Simulation summary

AuGeO$_{5}$Ta (C2/c), lattice parameters set to AgGeTaO$_{5}$ values by r2SCAN meta-GGA (remark: without LO-TO splitting) → maximum zone-center phonon frequency (no LO-TO splitting) 931 cm⁻¹